When N at an interstitial site (N$_{i}$) in rock salt magnesium oxide is calculated with r2SCAN with HSE06 band edges, the number of unpaired spins in charge state +2 is 1, the number of unpaired spins in charge state +1 is 2, the number of unpaired spins in charge state 0 is 1 and the number of unpaired spins in charge state -1 is 0.00.
We ran r2SCAN with HSE06 band edges on the C vacancy (VC) in Mg$_{2}$B$_{24}$C (space group No. 118) (remark: further charges may be stable) and found that its number of unpaired spins in charge state +2 is 0.00, its number of unpaired spins in charge state -1 is 1 and its number of unpaired spins in charge state -3 is 1.
We ran r2SCAN with HSE06 band edges on the Cs self-interstitial (Cs$_{i}$) in CdCsP$_{3}$O$_{9}$ (space group No. 62) (remark: further charges may be stable) and found that its number of unpaired spins in charge state +1 is 0.00 and its number of unpaired spins in charge state 0 is 1.
When Sb on the Se site (SbSe) in Sr$_{2}$Si$_{2}$Se$_{5}$ (space group No. 14) (4e site (0.09, 0.08, 0.94)) is calculated with r2SCAN+rVV10 with HSE06 band edges, the number of unpaired spins in charge state +1 is 0.00, the number of unpaired spins in charge state 0 is 1 and the number of unpaired spins in charge state -1 is 0.00.
We ran r2SCAN with HSE06 band edges on Cu at an interstitial site (Cu$_{i}$) in Ag$_{2}$O$_{3}$ (silver(III) oxide) (space group No. 43) and found that its number of unpaired spins in charge state +2 is 1, its number of unpaired spins in charge state +1 is 2 and its number of unpaired spins in charge state 0 is 1.
We ran r2SCAN with HSE06 band edges on Si on the P site (SiP) in hexagonal lithium phosphide and found that its number of unpaired spins in charge state +1 is 2, its number of unpaired spins in charge state 0 is 1 and its number of unpaired spins in charge state -1 is 0.00.
When Zr on the Y site (ZrY) in fergusonite yttrium niobate (space group No. 15) is calculated with r2SCAN with HSE06 band edges (remark: further charges may be stable), the number of unpaired spins in charge state +1 is 0.00 and the number of unpaired spins in charge state 0 is 1.
When the Si vacancy (VSi) in Ag$_{10}$Si$_{3}$S$_{11}$ (space group No. 2) (on the 2i (0.19, 0.18, 0.06) site) is calculated with r2SCAN with HSE06 band edges, the number of unpaired spins in charge state +2 is 0.00, the number of unpaired spins in charge state 0 is 0.00, the number of unpaired spins in charge state -2 is 0.00, the number of unpaired spins in charge state -3 is 1 and the number of unpaired spins in charge state -4 is 0.00.
When Cl on the O site (Cl$_{O}$) in VTaO$_{5}$ (space group No. 14) (4e site (0.42, 0.24, 0.55)) is calculated with r2SCAN with HSE06 band edges (remark: further charges may be stable), the number of unpaired spins in charge state +1 is 0.00 and the number of unpaired spins in charge state 0 is 1.
When Y on Au's site in Y3Au3Bi4 (space group I-43d) is calculated with r2SCAN+rVV10 with HSE06 band edges, the number of unpaired spins in charge state +2 is 0.00, the number of unpaired spins in charge state +1 is 1 and the number of unpaired spins in charge state 0 is 2.
When Sr vacancy in SrCa3Te4 (space group Cmmm) is calculated with r2SCAN+rVV10 with HSE06 band edges, the number of unpaired spins in charge state -1 is 1 and the number of unpaired spins in charge state -2 is 0.00.
We ran r2SCAN+rVV10 with HSE06 band edges on Mg on the Cu site (MgCu) in sulvanite-type copper tantalum telluride (remark: further charges may be stable) and found that its number of unpaired spins in charge state +1 is 0.00 and its number of unpaired spins in charge state 0 is 1.
When antisite Ir on the Ga sublattice (IrGa) in Ir$_{2}$GaBiS$_{6}$ (space group No. 11) is calculated with r2SCAN with HSE06 band edges (remark: further charges may be stable), the number of unpaired spins in charge state +1 is 1, the number of unpaired spins in charge state 0 is 0.00, the number of unpaired spins in charge state -2 is 0.00, the number of unpaired spins in charge state -3 is 1 and the number of unpaired spins in charge state -4 is 0.00.
We ran r2SCAN with HSE06 band edges on S on the P site (SP) in Cu$_{2}$P$_{7}$ (space group No. 12) (Wyckoff 8j, x = 0.12, y = 0.34, z = 0.17) and found that its number of unpaired spins in charge state +1 is 0.00, its number of unpaired spins in charge state 0 is 1 and its number of unpaired spins in charge state -1 is 0.00.
When Cl on the O site (ClO) in sillenite Bi$_{12}$GeO$_{20}$ (8c site (0.3, 0.3, 0.3)) is calculated with r2SCAN with HSE06 band edges (remark: further charges may be stable), the number of unpaired spins in charge state +1 is 0.00 and the number of unpaired spins in charge state 0 is 1.
When Ti on the Ta site (TiTa) in sulvanite-type copper tantalum sulfide is calculated with r2SCAN with HSE06 band edges (remark: further charges may be stable), the number of unpaired spins in charge state +1 is 2 and the number of unpaired spins in charge state -1 is 0.00.
When the O vacancy (VO) in LN-type zinc metastannate is calculated with r2SCAN with HSE06 band edges, the number of unpaired spins in charge state +2 is 0.00, the number of unpaired spins in charge state +1 is 1 and the number of unpaired spins in charge state 0 is 0.00.
We ran r2SCAN+rVV10 with HSE06 band edges on In on the Cd site (InCd) in ordered Mg$_{0.25}$Cd$_{0.25}$Zn$_{0.5}$Te (space group No. 121) and found that its number of unpaired spins in charge state +1 is 0.00, its number of unpaired spins in charge state 0 is 1 and its number of unpaired spins in charge state -1 is 0.00.
When the N vacancy (VN) in distorted antiperovskite Ca$_{3}$AsN is calculated with r2SCAN with HSE06 band edges (remark: further charges may be stable), the number of unpaired spins in charge state +2 is 1 and the number of unpaired spins in charge state +1 is 0.00.
When N on the S site (NS) in ordered Mg$_{0.5}$Zn$_{0.5}$Se$_{0.5}$S$_{0.5}$ (space group No. 160) is calculated with r2SCAN with HSE06 band edges (remark: further charges may be stable), the number of unpaired spins in charge state 0 is 1 and the number of unpaired spins in charge state -1 is 0.00.
We ran r2SCAN with HSE06 band edges on antisite Ba on the Mg sublattice (BaMg) in Mg$_{3}$Ba$_{2}$F$_{10}$ (space group No. 12) (on the 4i (0.43, 0, 0.55) site) and found that its number of unpaired spins in charge state +1 is 1 and its number of unpaired spins in charge state 0 is 0.00.
We ran r2SCAN with HSE06 band edges on the vanadium self-interstitial in VZn$_{2}$N$_{3}$ (space group No. 36) (remark: further charges may be stable) and found that its number of unpaired spins in charge state +4 is 1, its number of unpaired spins in charge state +3 is 2 and its number of unpaired spins in charge state +2 is 3.
We ran r2SCAN with HSE06 band edges on antisite S on the Cd sublattice (SCd) in ordered Cd$_{0.5}$Zn$_{0.5}$S (space group No. 115) (remark: further charges may be stable) and found that its number of unpaired spins in charge state +2 is 0.00, its number of unpaired spins in charge state +1 is 1, its number of unpaired spins in charge state 0 is 0.00 and its number of unpaired spins in charge state -2 is 0.00.
When antisite Cu on the Nb sublattice (CuNb) in Nb$_{13}$CuO$_{33}$ (space group No. 12) (on the 4i (0.14, 0, 0.97) site) is calculated with r2SCAN with HSE06 band edges (remark: further charges may be stable; By its imaginary polar vibration the perfect crystal would distort at 0 K, and these numbers are for the undistorted form), the number of unpaired spins in charge state -2 is 0.00, the number of unpaired spins in charge state -3 is 1 and the number of unpaired spins in charge state -4 is 0.00.